Computed values

Ru4IrNiAl6 (space group P4mm, tetragonal) | r2SCAN meta-GGA | unit cell volume: 156.6 Å³ | number of formula units Z: 1 | volume per atom: 13.05 Å³
zinc-blende aluminum phosphide (space group F-43m, cubic) | GFN1-xTB (tight binding) | unit-cell volume: 171.9 Å³ | number of formula units Z: 4
In4C2Ge (space group R3m, rhombohedral) | rev-vdW-DF2 | cell volume V (hexagonal axes, 21 atoms): 437.1 Å³ | volume per atom: 20.82 Å³
Ti6TeSe5 (space group Cmm2, orthorhombic) | rev-vdW-DF2 (remark: doubtful: it relaxed to a cell whose proportions differ from the given one's by over 8%) | conventional cell volume: 456.4 Å³ | number of formula units Z: 2
CsNa4Ba (space group F-43m, cubic) | r2SCAN meta-GGA | volume of the conventional unit cell: 1255 Å³ | number of formula units Z: 4 | volume per atom: 52.31 Å³
K2AgCu3F12 (space group Cm, monoclinic) | r2SCAN meta-GGA | cell volume V: 510.5 Å³ | number of formula units Z: 2
ReClF3 (space group P4/nmm) | r²SCAN+rVV10 | cell volume: 169.6 Å³ | number of atoms in the cell: 10 | volume per atom: 16.96 Å³
Li2HPS4 (space group P1, triclinic) | GGA-PBEsol | unit cell volume: 144.6 Å³ | number of formula units Z: 1 | volume per atom: 18.07 Å³
Ba3Ti2SnO9 (space group P-3m1) | PET-OMAD-S (machine-learned potential) | volume of the conventional unit cell (15 atoms): 195.7 Å³
LaHfCo6B4 (space group Pmmm, orthorhombic) | r2SCAN meta-GGA | unit cell volume (12 atoms): 129.1 Å³
PdPbF6 (space group R-3m, rhombohedral) | N12 | volume of the conventional unit cell (hexagonal axes): 320.0 Å³ | number of formula units Z: 3 | volume per atom: 13.34 Å³
TiNb12Se25 (space group Pm) | r²SCAN+rVV10 | volume of the unit cell (Z = 2): 1978 Å³
Ru2CuAl9 (space group P-3m1, trigonal) | r2SCAN meta-GGA | unit cell volume (Z = 1): 171.1 Å³ | volume per atom: 14.26 Å³
MgMn2Hg2Te5 (space group Imm2, orthorhombic) | GGA-PBEsol (remark: not the ground state) | cell volume: 648.2 Å³ | number of atoms in the cell: 20
NaAlGe (space group P4/nmm, tetragonal) | GGA-PBEsol | cell volume: 126.4 Å³ | number of formula units Z: 2
Mn6Zn2CN (space group Fm-3m, cubic) | HISS | volume of the conventional unit cell: 548.5 Å³ | number of formula units Z: 4
ordered ZnS0.25Se0.5Te0.25 (space group Pmm2, orthorhombic) | HISS | unit-cell volume (8 atoms): 185.9 Å³ | volume per atom: 23.24 Å³
SrCo3Ga2 (space group P6/mmm, hexagonal) | HSE06 hybrid DFT (remark: doubtful) | unit cell volume: 106.4 Å³ | number of atoms in the cell: 6
fluorite-type PtGa2 (space group Fm-3m) | MACE-MPA-0 (machine-learned potential) | unit cell volume (Z = 4): 216.9 Å³
BaNiSn3 (space group I4mm, tetragonal) | r2SCAN meta-GGA | unit cell volume: 256.1 Å³ | number of formula units Z: 2
VNi7 (space group P-6m2) | MACE-MPA-0 (machine-learned potential) | volume of the conventional unit cell: 88.45 Å³ | number of formula units Z: 1 | volume per atom: 11.06 Å³
Li6PbO5 (space group I4mm, tetragonal) | GGA-PBE | unit-cell volume (24 atoms): 246.7 Å³
Al6N5P (space group Cm) | MACE-MPA-0 (machine-learned potential) | cell volume V (Z = 2): 290.0 Å³
K3Pd2AuH7 (space group P4/mmm) | r²SCAN+rVV10 | unit cell volume (13 atoms): 164.2 Å³
La2Si (space group C2/m, monoclinic) | r2SCAN meta-GGA | unit cell volume: 365.4 Å³ | number of formula units Z: 4
potassium iron(II) fluoride (space group Ibam, orthorhombic) | r²SCAN+U | unit cell volume (Z = 4): 279.6 Å³ | volume per atom: 13.98 Å³
ordered Hf0.5Ti0.5O2 (space group Pmmm, orthorhombic) | GGA-PBEsol | volume of the conventional unit cell: 136.8 Å³ | number of atoms in the cell: 12 | volume per atom: 11.40 Å³
Ti3W4 (space group R-3m, rhombohedral) | r2SCAN meta-GGA | volume of the conventional unit cell (hexagonal axes): 336.6 Å³ | number of formula units Z: 3
Mg3SiO (space group Imma, orthorhombic) | GGA-PBEsol | volume of the conventional unit cell (20 atoms): 293.7 Å³
BiTaSe4 (space group I4_1/a, tetragonal) | GGA-PBE | volume of the unit cell: 680.1 Å³ | number of formula units Z: 4 | volume per atom: 28.34 Å³
Hf3SiC4 (space group R3m, rhombohedral) | r2SCAN meta-GGA | unit cell volume (hexagonal axes): 294.5 Å³ | number of formula units Z: 3
AcPaO4 (space group R-3m, rhombohedral) | r²SCANh | unit-cell volume (hexagonal axes, 18 atoms): 266.6 Å³